r²SCAN run on zirconium gold carbide (Zr3AuC) (space group No. 63) finished: hyperbolic window width = 0.00 eV, interband ε2 averaged over 800–2500 nm = 34
r²SCAN run on La-Pd-Au compound La2PdAu (space group No. 38) finished: hyperbolic window width = 0.00 eV, interband ε2 averaged over 800–2500 nm = 28
r²SCAN run on Ni-Pt-Zn compound NiPtZn3 (space group No. 15) finished: hyperbolic window width = 0.00 eV, interband ε2 averaged over 800–2500 nm = 29
r²SCAN run on Sr2PdCuAl4 (space group Amm2) finished: hyperbolic window width = 0.00 eV, interband ε2 averaged over 800–2500 nm = 30
r²SCAN run on Zr-V-Co compound Zr2VCo2 (space group No. 71) finished: hyperbolic window width = 0.00 eV, interband ε2 averaged over 800–2500 nm = 52
r²SCAN run on La-Au-Ga compound La4AuGa3 (space group No. 25) finished: hyperbolic window width = 0.00 eV, interband ε2 averaged over 800–2500 nm = 33
r²SCAN run on Ni5B2P (space group No. 140) finished: hyperbolic window width = 0.00 eV, interband ε2 averaged over 800–2500 nm = 35
r²SCAN run on Ca-Au-Zn compound Ca2Au2Zn3 (space group No. 12) finished: hyperbolic window width = 0.00 eV, interband ε2 averaged over 800–2500 nm = 47
r²SCAN run on zirconium titanium indium oxide (Zr2TiInO) (space group No. 123) finished: hyperbolic window width = 0.00 eV, interband ε2 averaged over 800–2500 nm = 36
r2SCAN+rVV10 run on silver platinum telluride (AgPtTe4) (space group No. 12) finished: hyperbolic window width = 0.00 eV, interband ε2 averaged over 800–2500 nm = 56
r²SCAN run on Pt-Cu-Au compound Pt2CuAu6 (space group No. 12) finished: hyperbolic window width = 0.00 eV, interband ε2 averaged over 800–2500 nm = 25
r2SCAN+rVV10 run on YTeSe (space group Immm) finished: hyperbolic window width = 1.93 eV, interband ε2 averaged over 800–2500 nm = 2.7
r²SCAN run on Nb-Mo-Ga compound Nb6Mo2Ga (space group No. 164) finished: hyperbolic window width = 0.00 eV, interband ε2 averaged over 800–2500 nm = 75
r²SCAN run on calcium platinum silicide (Ca3Pt7Si4) (space group No. 12) finished: hyperbolic window width = 0.00 eV, interband ε2 averaged over 800–2500 nm = 35
r²SCAN run on sodium palladium silicide (NaPd6Si4) (space group No. 187) finished: hyperbolic window width = 0.00 eV, interband ε2 averaged over 800–2500 nm = 41
r2SCAN+rVV10 run on Sr-Rh-Au-Bi compound Sr2Rh3AuBi4 (space group No. 115) finished: hyperbolic window width = 0.00 eV, interband ε2 averaged over 800–2500 nm = 32
r²SCAN run on Ca2Pd4Zn5 (space group Fmmm) finished: hyperbolic window width = 0.00 eV, interband ε2 averaged over 800–2500 nm = 43
r²SCAN run on La-Cu-Ag compound La4CuAg (space group No. 123) finished: hyperbolic window width = 0.00 eV, interband ε2 averaged over 800–2500 nm = 36
r²SCAN run on Mg-Ni-Bi compound Mg4NiBi (space group No. 71) finished: hyperbolic window width = 0.00 eV, interband ε2 averaged over 800–2500 nm = 34
r²SCAN run on Ca-Zn-Ga compound Ca2ZnGa6 (space group No. 12) finished: hyperbolic window width = 0.00 eV, interband ε2 averaged over 800–2500 nm = 52
r²SCAN run on Ca-Rh-Pd-Al compound CaRhPdAl5 (space group No. 44) finished: hyperbolic window width = 0.00 eV, interband ε2 averaged over 800–2500 nm = 42
r²SCAN run on YPtCu (space group Cmcm) finished: hyperbolic window width = 0.00 eV, interband ε2 averaged over 800–2500 nm = 42
r²SCAN run on Sc-Pt-Al compound ScPtAl4 (space group No. 63) finished: hyperbolic window width = 0.00 eV, interband ε2 averaged over 800–2500 nm = 38
r²SCAN run on PtSbSe (space group No. 156) finished: hyperbolic window width = 0.00 eV, interband ε2 averaged over 800–2500 nm = 23
r²SCAN run on Sr-La-Ni-Ga compound Sr2LaNi4Ga2 (space group No. 12) finished: hyperbolic window width = 0.00 eV, interband ε2 averaged over 800–2500 nm = 32
r²SCAN run on strontium platinum arsenide (Sr3Pt4As4) (space group No. 47) finished: hyperbolic window width = 0.00 eV, interband ε2 averaged over 800–2500 nm = 24
r²SCAN run on Y-Rh-Ga compound Y2Rh5Ga4 (space group No. 69) finished: hyperbolic window width = 0.00 eV, interband ε2 averaged over 800–2500 nm = 48
r²SCAN run on SrCaNi8Sn4 (space group I422) finished: hyperbolic window width = 0.00 eV, interband ε2 averaged over 800–2500 nm = 32
r²SCAN run on yttrium scandium sulfide (Y3Sc5S8) (space group No. 166) finished: hyperbolic window width = 0.00 eV, interband ε2 averaged over 800–2500 nm = 3.4
r²SCAN run on platinum germanide (Pt3Ge2) (space group No. 63) finished: hyperbolic window width = 0.00 eV, interband ε2 averaged over 800–2500 nm = 26
r²SCAN run on lanthanum ruthenium palladium nitride (La2RuPdN) (space group No. 123) finished: hyperbolic window width = 0.00 eV, interband ε2 averaged over 800–2500 nm = 25
r²SCAN run on Ba-Mg-Au compound BaMg4Au2 (space group No. 136) finished: hyperbolic window width = 0.00 eV, interband ε2 averaged over 800–2500 nm = 45